First-principles data

[rVV10] NdFeO3 [Pnma]: unit cell volume (Z = 4) = 245.2 Å³
[DFT (r2SCAN)] Hf2 Li1 Mg1 Rh4 [R-3m, No. 166]: unit cell volume (hexagonal axes) = 368.9 Å³, number of atoms in the cell = 24
[DFT (r2SCAN)] Li3 Mg3 N1 P2 [I-4m2, No. 119]: cell volume (Z = 2) = 258.1 Å³
[PET-OMat-S+D3(BJ) (machine-learned potential)] As2 S1 Sb2 Se2 Te3 [P-1, No. 2]: volume of the conventional unit cell = 265.0 Å³, number of formula units Z = 1
[DFT-PBE] α-CsPbI3: volume of the unit cell (5 atoms) = 263.0 Å³
[r2SCAN+U] MnGeBO5 [P21/m]: conventional cell volume (32 atoms) = 304.6 Å³
[DFT (LDA)] rock salt YTe [Fm-3m, No. 225]: unit cell volume (8 atoms) = 219.0 Å³, volume per atom = 27.37 Å³
[PET-OMat-S (machine-learned potential)] cotunnite-type CaH2 [Pnma, No. 62]: volume of the unit cell (Z = 4) = 142.5 Å³, volume per atom = 11.88 Å³
[SOGGA] N3 Ti2 W2 [I4/mmm, No. 139]: cell volume (Z = 2) = 146.4 Å³
[r2SCAN+U] Mo2 O11 V2 [R-3m, No. 166]: unit cell volume (hexagonal axes) = 633.1 Å³, number of formula units Z = 3
[PET-OMAD-S (machine-learned potential)] Ba2GaVO6 [Fm-3m]: conventional cell volume (Z = 4) = 486.2 Å³
[DFT (r2SCAN)] LaCoRh2Ga4 [R-3m]: unit-cell volume (hexagonal axes) = 405.6 Å³, number of atoms in the cell = 24
[PET-OMat-S (machine-learned potential)] TiVMoC2 [R3m]: cell volume (hexagonal axes, 15 atoms) = 168.3 Å³, volume per atom = 11.22 Å³
[hybrid DFT (HSE06)] Ca7La16ZnSn8O48 [P-1]: unit-cell volume (80 atoms) = 1137 Å³
[DFT (r2SCAN)] Cu4 Pd3 Zn1 [Im-3m, No. 229]: cell volume (Z = 2) = 208.8 Å³
[DFT (r2SCAN)] Al2 In1 Pt9 [P-3m1, No. 164]: unit cell volume = 182.6 Å³, number of atoms in the cell = 12